Calculated properties

Task: estimate the r2SCAN meta-GGA result for GaCoLa3 (C2/m, #12).
Answer: C46 9.2 GPa

Task: estimate the r2SCAN meta-GGA result for ZnCuLa (Pmma, #51).
Answer: C11 108 GPa, C12 46.0 GPa, C13 62.5 GPa, C22 61.3 GPa, C23 50.8 GPa and C33 107 GPa

Q: What does r2SCAN+rVV10 give for ZnSb2Te (R3m, #160)?
A: The C11 is 76.1 GPa, the C12 is 30.4 GPa, the C13 is 18.8 GPa, the C33 is 43.8 GPa, the C44 is 16.5 GPa and the C14 is 3.1 GPa.

Task: estimate the r2SCAN meta-GGA result for AlTi3C (Cmcm, #63).
Answer: C11 303 GPa, C12 86.3 GPa, C13 86.4 GPa, C22 237 GPa, C23 73.7 GPa and C33 323 GPa

Task: estimate the r2SCAN+U result for SrNi2P2O8 (R-3, #148).
Answer: C15 1.5 GPa

Task: estimate the r2SCAN meta-GGA result for ZnHfTeO6 (P-31c).
Answer: C11 278 GPa, C12 154 GPa, C13 72.0 GPa, C33 162 GPa, C44 37.1 GPa and C15 -19.2 GPa

Q: What does r2SCAN meta-GGA give for Au4ZrY (P4/mmm, #123)?
A: The C11 is 163 GPa, the C12 is 123 GPa, the C13 is 98.6 GPa, the C33 is 244 GPa, the C44 is 50.0 GPa and the C66 is 85.3 GPa.

Task: estimate the r2SCAN meta-GGA result for Co2ScGe2 (I4/mmm, #139).
Answer: C11 200 GPa, C12 74.4 GPa, C13 75.8 GPa, C33 237 GPa, C44 75.5 GPa and C66 94.7 GPa

Task: estimate the r2SCAN+U result for iron(II) orthosilicate (R-3, #148).
Answer: C15 -3.2 GPa

Task: estimate the r2SCAN meta-GGA result for Ni4CaSi4 (I4/m, #87).
Answer: C11 201 GPa, C12 146 GPa, C13 54.6 GPa, C33 333 GPa, C44 45.7 GPa and C66 99.6 GPa

Q: What does r2SCAN meta-GGA give for scheelite-type barium tungsten oxide (I41/a, #88)?
A: The C11 is 98.9 GPa, the C12 is 57.4 GPa, the C13 is 44.2 GPa, the C33 is 85.4 GPa, the C44 is 28.5 GPa and the C66 is 35.9 GPa.

Task: estimate the r2SCAN meta-GGA result for AuPtPdY (Pmmm, #47).
Answer: C44 69.4 GPa, C55 57.4 GPa and C66 60.0 GPa

Q: What does r2SCAN meta-GGA give for Cu2PO4F (C2/c, #15)?
A: The C11 is 216 GPa, the C12 is 102 GPa, the C13 is 93.7 GPa, the C22 is 267 GPa, the C23 is 73.7 GPa and the C33 is 181 GPa.

Task: estimate the r2SCAN meta-GGA result for AlLa3Ge3 (Imm2, #44).
Answer: C44 41.8 GPa, C55 34.7 GPa and C66 66.4 GPa

Q: What does r2SCAN+U give for MgCo2(PO4)2F2 (P-1)?
A: The C11 is 202 GPa, the C12 is 47.2 GPa, the C13 is 60.6 GPa, the C22 is 231 GPa, the C23 is 54.1 GPa and the C33 is 138 GPa.

Task: estimate the r2SCAN meta-GGA result for Al5Pd3Ba (Cmcm, #63).
Answer: C11 146 GPa, C12 60.3 GPa, C13 68.8 GPa, C22 185 GPa, C23 54.5 GPa and C33 134 GPa

Q: What does r2SCAN meta-GGA give for PtRuSc2 (P4/mmm, #123)?
A: The C11 is 250 GPa, the C12 is 112 GPa, the C13 is 107 GPa, the C33 is 264 GPa, the C44 is 69.9 GPa and the C66 is 90.7 GPa.

Task: estimate the r2SCAN meta-GGA result for Zn3Au2CuHf3 (P-62m, #189).
Answer: C11 234 GPa, C12 93.1 GPa, C13 118 GPa, C33 192 GPa and C44 97.9 GPa

Task: estimate the r2SCAN meta-GGA result for Sr2BO3Br (P-3m1, #164).
Answer: C11 130 GPa, C12 47.4 GPa, C13 25.7 GPa, C33 67.5 GPa, C44 20.7 GPa and C14 0.4 GPa

Q: What does r2SCAN meta-GGA give for TiMnCo (Imma)?
A: The C11 is 218 GPa, the C12 is 42.5 GPa, the C13 is 71.4 GPa, the C22 is 288 GPa, the C23 is 103 GPa and the C33 is 234 GPa.

Task: estimate the r2SCAN meta-GGA result for SrGeN2 (C2/c).
Answer: C44 58.4 GPa, C55 58.9 GPa, C66 114 GPa, C15 -0.5 GPa, C25 0.1 GPa and C35 -1.0 GPa

Task: estimate the r2SCAN meta-GGA result for SnY2F8 (C2/m, #12) (remark: elastically unstable).
Answer: C46 -7.8 GPa

Q: What does r2SCAN meta-GGA give for Rh2ScSi (Cmcm, #63)?
A: The C44 is 71.9 GPa, the C55 is 79.6 GPa and the C66 is 93.3 GPa.

Task: estimate the r2SCAN meta-GGA result for ZrY5 (Cm, #8).
Answer: C44 28.9 GPa, C55 29.3 GPa, C66 30.3 GPa, C15 -1.6 GPa, C25 5.3 GPa and C35 5.0 GPa